DFT results

When KBi₂CuS₄(100) surface (space group Cmc2₁, No. 36) (top layer KBi₂CuS₄, then KBi₂CuS₄, from the bulk band edges) is calculated with DFT (r2SCAN), the VBM depth below vacuum is 4.50 eV.

We ran hybrid DFT (HSE06) on Co₄Pt₄Ni (space group I4/mmm, No. 139) (remark: doubtful: it includes the strain energy of another functional's geometry) and found that its formation energy per atom is -0.21 eV atom⁻¹.

We ran DFT (r2SCAN) on LaCuPb (space group P6₃/mmc, No. 194) and found that its Pb 6s PDOS per atom integrated over occupied states is 1.5, its band center ε_6s − E_F of occupied Pb states is -9.01 eV, its Pb 6p PDOS per atom integrated over occupied states is 3.2 and its band center ε_6p − E_F of occupied Pb states is -2.09 eV.

When YMnSi(102) surface (space group P4/nmm, No. 129) (top layer Si, then Y and Mn) is calculated with DFT (r2SCAN), the surface energy γ is 1.70 J m⁻².

We ran r²SCAN+rVV10 on AgCuGa₂Te₂Se₂ (space group C2, No. 5) (calculated at 300 K) and found that its lattice thermal conductivity is 2.2 W m-1 K-1, its isotope-pure lattice thermal conductivity (LTC) is 2.2 W m-1 K-1, its lattice thermal conductivity of a polycrystal with 100 nm grains is 1.3 W m-1 K-1, its phonon thermal diffusivity D_ph is 1.4 mm²/s, its volumetric heat capacity at constant volume is 1.55 MJ/(m³ K) and its anharmonic linewidth/frequency (heat-capacity-weighted, %) is 2.9.

When In₂GeS(110) surface (space group I4̄2d, No. 122) (8.5 Å thick layer) is calculated with TASK, the VBM depth below vacuum is 4.96 eV.

We ran DFT (PBEsol) on Sc₂BiSb (space group P3m1, No. 156) (periodic 2/2 multilayer) and found that its formation energy per atom is -0.85 eV atom⁻¹.

We ran PBEsol+DMFT at 600 K with a fixed double counting on ZrTi₅C₃ (space group C2/m, No. 12) and found that its magnetic-ion share of the DMFT DOS at the gap edge where that share is smaller (0 if gapless or if a wide band sets the gap) is 0.00 %.